First-principles data

Calculations on triclinic Fe₅P₆TeO₂₄ (space group P1) with HSE06 hybrid DFT yield a sizes of the largest moments within atomic spheres (Fe) of 4.06 μB, a sizes of the largest moments within atomic spheres (O) of 0.13 μB and a sizes of the largest moments within atomic spheres (Te) of 0.12 μB. Calculations on triclinic In₂CrF₅ (space group P1̄) with HSE06 hybrid DFT yield a sizes of the largest moments within atomic spheres (Cr) of 2.44 μB. Calculations on trigonal K₃Mn₂SnBr₉ (space group P3̄m1) with HSE06 hybrid DFT yield a sizes of the largest moments within atomic spheres (Mn) of 4.50 μB. Calculations on NaCa4F10 (space group C2/m) with HSE06 hybrid DFT yield a sizes of the largest moments within atomic spheres (F) of 0.47 μB.